Calculated properties

- Mg3CuO4 (Cmmm, orthorhombic): HSE06 optical dielectric constant 3.51, index of refraction (n) 1.87, optical birefringence 0.043, reflectance in the transparent region below the gap 0.092, α_el 8.15 Å³ per formula unit
- AgGeNbO5 (C2/c, monoclinic): r2SCAN (remark: has imaginary modes) optical dielectric constant 4.74, index of refraction (n) 2.18, optical birefringence 0.147, reflectance in the transparent region below the gap 0.137, α_el 13.9 Å³ per formula unit, largest ω_LO among the polar modes 871 cm-1
- CrAl6Sr4O16 (I-4m2, tetragonal): HSE06 optical dielectric constant 2.56, index of refraction (n) 1.60, optical birefringence 0.006, reflectance in the transparent region below the gap 0.053, α_el 34.5 Å³ per formula unit
- CaMg(SO4)2 (P-3m1): r2SCAN (remark: has imaginary modes) optical dielectric constant 2.49, index of refraction (n) 1.58, optical birefringence 0.035, reflectance in the transparent region below the gap 0.050, α_el 11.7 Å³ per formula unit, largest ω_LO among the polar modes 1251 cm-1
- MnNiAg2O4 (P2/m, monoclinic): r2SCAN+U and PBEsol+U optical dielectric constant 10.0, ionic contribution to the dielectric constant 4.27, index of refraction (n) 3.17, optical birefringence 0.195, reflectance in the transparent region below the gap 0.271, α_el 16.9 Å³ per formula unit
- AlAgSeS (Cc, monoclinic): r2SCAN optical dielectric constant 5.68, ionic contribution to the dielectric constant 2.42, index of refraction (n) 2.38, optical birefringence 0.083, reflectance in the transparent region below the gap 0.167, α_el 13.3 Å³ per formula unit
- EuI2 (P21/c): HSE06 optical dielectric constant 4.10, index of refraction (n) 2.02, optical birefringence 0.044, reflectance in the transparent region below the gap 0.115, α_el 14.5 Å³ per formula unit
- WSiO5 (C2/c, monoclinic): r2SCAN (remark: has imaginary modes) optical dielectric constant 4.39, index of refraction (n) 2.10, optical birefringence 0.392, reflectance in the transparent region below the gap 0.125, α_el 11.2 Å³ per formula unit, largest ω_LO among the polar modes 1150 cm-1
- Li2In2SiS6 (Cc): r2SCAN optical dielectric constant 4.68, ionic contribution to the dielectric constant 4.23, index of refraction (n) 2.16, optical birefringence 0.152, reflectance in the transparent region below the gap 0.135, α_el 32.3 Å³ per formula unit
- kolbeckite (ScPO4·2H2O): HSE06 optical dielectric constant 2.51, index of refraction (n) 1.58, optical birefringence 0.036, reflectance in the transparent region below the gap 0.051, α_el 9.93 Å³ per formula unit; vs observed: refractive index 1.59 (kolbeckite, at 589 nm)
- Bi3InSe6 (R3m): r2SCAN and r2SCAN+rVV10 optical dielectric constant 14.0, ionic contribution to the dielectric constant 36.2, index of refraction (n) 3.74, optical birefringence 0.704, reflectance in the transparent region below the gap 0.334, α_el 54.5 Å³ per formula unit
- SrSc2Se4 (Cmcm): HSE06 optical dielectric constant 7.13, index of refraction (n) 2.67, optical birefringence 0.068, reflectance in the transparent region below the gap 0.207, α_el 27.5 Å³ per formula unit
- Nd2O4 (C2/m, monoclinic): HSE06 optical dielectric constant 3.80, index of refraction (n) 1.95, optical birefringence 0.075, reflectance in the transparent region below the gap 0.104, α_el 10.1 Å³ per formula unit
- La2GeMoO8 (I-4, tetragonal): r2SCAN optical dielectric constant 4.29, ionic contribution to the dielectric constant 12.2, index of refraction (n) 2.07, optical birefringence 0.046, reflectance in the transparent region below the gap 0.121, α_el 20.4 Å³ per formula unit
- Pr2SiO4Te (Pbcm): r2SCAN optical dielectric constant 5.60, ionic contribution to the dielectric constant 14.8, index of refraction (n) 2.37, optical birefringence 0.035, reflectance in the transparent region below the gap 0.165, α_el 19.0 Å³ per formula unit
- PrTlTe2 (R-3m, rhombohedral): r2SCAN and r2SCAN+rVV10 optical dielectric constant 9.08, ionic contribution to the dielectric constant 11.4, index of refraction (n) 3.01, optical birefringence 0.000, reflectance in the transparent region below the gap 0.252, α_el 25.3 Å³ per formula unit
- Rb2CoF6 (Fm-3m): HSE06 optical dielectric constant 2.19, index of refraction (n) 1.48, optical birefringence 0.000, reflectance in the transparent region below the gap 0.037, α_el 10.1 Å³ per formula unit
- manganese orthovanadate (Cmce, orthorhombic): r2SCAN+U and HSE06 optical dielectric constant 4.64, ionic contribution to the dielectric constant 7.40, index of refraction (n) 2.15, optical birefringence 0.043, reflectance in the transparent region below the gap 0.134, α_el 20.2 Å³ per formula unit
- margarosanite (PbCa2Si3O9): HSE06 optical dielectric constant 3.03, index of refraction (n) 1.74, optical birefringence 0.068, reflectance in the transparent region below the gap 0.073, α_el 19.0 Å³ per formula unit
- CrInSr3O6 (R-3c, rhombohedral): HSE06 optical dielectric constant 3.87, index of refraction (n) 1.97, optical birefringence 0.138, reflectance in the transparent region below the gap 0.106, α_el 17.7 Å³ per formula unit
- SnSb2O6 (P-31m): r2SCAN optical dielectric constant 4.65, ionic contribution to the dielectric constant 31.5, index of refraction (n) 2.16, optical birefringence 0.001, reflectance in the transparent region below the gap 0.134, α_el 16.9 Å³ per formula unit
- O1-CoO2 (P-3m1): HSE06 optical dielectric constant 8.28, index of refraction (n) 2.88, optical birefringence 1.462, reflectance in the transparent region below the gap 0.235, α_el 5.00 Å³ per formula unit
- In2CdSiAs4 (I-42m, tetragonal): r2SCAN and r2SCAN+rVV10 optical dielectric constant 11.9, ionic contribution to the dielectric constant 2.86, index of refraction (n) 3.45, optical birefringence 0.008, reflectance in the transparent region below the gap 0.303, α_el 38.7 Å³ per formula unit
- Ba2ScInS5 (Cmc21): HSE06 optical dielectric constant 5.29, index of refraction (n) 2.30, optical birefringence 0.075, reflectance in the transparent region below the gap 0.155, α_el 32.3 Å³ per formula unit
- GaC4N2H4Cl3 (C2/c, monoclinic): HSE06 optical dielectric constant 2.84, index of refraction (n) 1.68, optical birefringence 0.117, reflectance in the transparent region below the gap 0.065, α_el 17.7 Å³ per formula unit
- C4H10Cl2FeN2 (C2/c): HSE06 optical dielectric constant 2.67, index of refraction (n) 1.63, optical birefringence 0.063, reflectance in the transparent region below the gap 0.058, α_el 16.3 Å³ per formula unit
- Ga2Ca3N4 (C2/c, monoclinic): r2SCAN optical dielectric constant 5.68, ionic contribution to the dielectric constant 12.9, index of refraction (n) 2.38, optical birefringence 0.094, reflectance in the transparent region below the gap 0.167, α_el 17.9 Å³ per formula unit
- InGa3N4 (P3m1): r2SCAN optical dielectric constant 6.13, ionic contribution to the dielectric constant 4.80, index of refraction (n) 2.48, optical birefringence 0.055, reflectance in the transparent region below the gap 0.180, α_el 14.9 Å³ per formula unit
- monoclinic K3CoC6N6: HSE06 optical dielectric constant 2.35, index of refraction (n) 1.53, optical birefringence 0.013, reflectance in the transparent region below the gap 0.044, α_el 21.3 Å³ per formula unit
- Li2B3O4F3 (P2_12_12_1, orthorhombic): r2SCAN optical dielectric constant 2.02, ionic contribution to the dielectric constant 2.11, index of refraction (n) 1.42, optical birefringence 0.077, reflectance in the transparent region below the gap 0.030, α_el 7.87 Å³ per formula unit
- TlCs2Cl5 (Pnma, orthorhombic): r2SCAN and r2SCAN+rVV10 (remark: has imaginary modes) optical dielectric constant 3.18, ionic contribution to the dielectric constant 5.49, index of refraction (n) 1.78, optical birefringence 0.031, reflectance in the transparent region below the gap 0.079, α_el 25.7 Å³ per formula unit
- CsVI3 (P63/mmc): r2SCAN+U+rVV10 and HSE06 optical dielectric constant 3.78, ionic contribution to the dielectric constant 3.07, index of refraction (n) 1.94, optical birefringence 0.078, reflectance in the transparent region below the gap 0.103, α_el 22.1 Å³ per formula unit